Calculated properties

cubic Zn2Ti3O8 in P4332, O self-interstitial
functional: r²SCAN with HSE06 band edges
unpaired electron count at charge +4: 0.00
unpaired electron count at charge +3: 1
unpaired electron count at charge +2: 0.00
unpaired electron count at charge +1: 1
unpaired electron count at charge 0: 0.00
unpaired electron count at charge -2: 0.00

hexagonal ordered W0.5Mo0.5S2 in P-6m2, W vacancy defect
functional: r²SCAN+rVV10 with HSE06 band edges
unpaired electron count at charge 0: 0.00
unpaired electron count at charge -1: 1
unpaired electron count at charge -2: 2